formula, symmetry, system, theory, remark, result
monoclinic RbO3 (rubidium ozonide), P2_1/c, -, r2SCAN, -, B/G 2.03; longitudinal speed of sound 3.20 km/s; vt 1.75 km/s; mean sound speed 1.95 km/s; TD 222 K; minimum phonon thermal conductivity 0.55 W m⁻¹ K⁻¹
I4_1/a BaWO4(001) deposited on I4mm Pb2ZrTiO6(110) [perovskite (100)], -, -, r²SCAN+rVV10 with HSE06 band edges, -, hole barrier from the film into the substrate -2.68 eV
Fd-3m MgAl2O4(100) deposited on P4mm PbTiO3(100), -, -, r²SCAN+rVV10, -, shortest nearest-neighbour distance across the interface 1.84 angstrom
orthorhombic Tb3Co2Ge7, Cmmm, -, r2SCAN, -, rigidity modulus 54 GPa; elastic modulus (E) 137 GPa
monoclinic ZnSnSbAs, Cc, -, r²SCAN+rVV10, -, CBM effective mass 0.03 m_0
C12H12BrIO2, P-1, -, r²SCAN+rVV10 shifted to the HSE06 gap, -, photon energy at which the direct absorption coefficient reaches 1 μm⁻¹ 4.46 eV; computed absorption onset relative to the band gap 0.04 eV; photon energy at which the direct absorption coefficient reaches 10 μm⁻¹ 4.50 eV; absorption coefficient at 589 nm from direct transitions 0.00 per μm; ideal solar conversion efficiency of a 0.5 micron thick PV cell without phonon-assisted absorption 0.0 %
monoclinic CdInBr2F, P2_1/m, -, r²SCAN+rVV10, -, Cd-site Vzz 2.87 ×10²¹ V/m²; Cd-site field-gradient asymmetry parameter 0.47; In-site Vzz -6.45 ×10²¹ V/m²; In-site field-gradient asymmetry parameter 0.43; unsigned quadrupole coupling constant (QCC) of In 120 MHz; highest-frequency In NQR line 19.8 MHz
triclinic Zn3HgW2O8, P1, uniaxially strained by +1.2% along [001], PET-MAD-S 1.6 (machine-learned potential), -, energy difference ΔE with respect to the unstrained lattice 0.298 meV/atom; uniaxial stress σ (positive in tension) 0.571 GPa
monoclinic Ga2Si2O7, P2_1/c, "Ga-on-Si antisite, at the allowed chemical potentials that minimize its formation energy", r²SCAN with HSE06 band edges, further charges may be stable, "formation energy (charge +2, Fermi level at VBM) 1.92 eV; formation energy (charge +1, Fermi level at VBM) 2.33 eV; formation energy (charge 0, Fermi level at VBM) 2.62 eV; formation energy (charge -1, Fermi level at VBM) 4.24 eV"
Au2GeSb, Pmmn, "(001) surface, 14.8 Å film", MGGAC, doubtful, density of states within about 0.2 eV of the Fermi energy 0.383 states/eV per atom
monoclinic SrCuCrS3, P2_1/m, all spins aligned parallel, PBEsol, -, mean atomic volume 18.2 Å³/atom
tetragonal Sr5OS4, I4, -, r²SCAN+rVV10, -, 11 component of the elastic stiffness tensor in Voigt notation 120 GPa; 12 component of the elastic stiffness tensor in Voigt notation 31.4 GPa; 13 component of the elastic stiffness tensor in Voigt notation 20.4 GPa; 33 component of the elastic stiffness tensor in Voigt notation 110 GPa; 44 component of the elastic stiffness tensor in Voigt notation 28.6 GPa; 66 component of the elastic stiffness tensor in Voigt notation 39.5 GPa